r²SCAN+rVV10 run on LiBr3·H2O (Cm) finished: density ρ = 3.03 g/cc, cohesion energy = 2.88 eV atom⁻¹
a calculation of effective masses (r²SCAN on HSE06+D3's structure, without spin-orbit coupling) run on AlHS (P3m1) finished: minimum eigenvalue of the hole effective-mass tensor = 0.35 m_0, largest principal effective mass of holes = 3.36 m_0, energy separation between the highest and second-highest valence bands at the VBM k-point = 1.25 eV, smallest splitting between the lowest and next conduction bands near the conduction band minimum = 1.59 eV, minimum VB1–VB2 splitting over states near the VBM = 1.15 eV